DFT results

crystal, symmetry, functional, calculated least direct gap [eV], calculated band gap with spin-orbit coupling [eV]
RbKNaBr3, P21/m, HSE06, 5.11, 5.03